Simulation summary

DFT-PBEsol gives Zn2HgSTe2 (P3m1) a volume of the unit cell of 162.0 Å³ and a number of formula units Z of 1.

r2SCAN+D3(BJ)-ATM gives hexagonal francium lanthanum oxide FrLaO2 (P63/mmc, #194) a unit-cell volume (8 atoms) of 173.4 Å³ and a volume per atom of 21.67 Å³.

DFT (r2SCAN) predicts that orthorhombic copper magnesium vanadium oxide CuMgVO4 (Cmcm, #63) has a volume of the unit cell of 307.2 Å³ and a number of atoms in the cell of 28.

DFT (r2SCAN) gives SrSiN2 (P21/c) a conventional cell volume (16 atoms) of 220.3 Å³.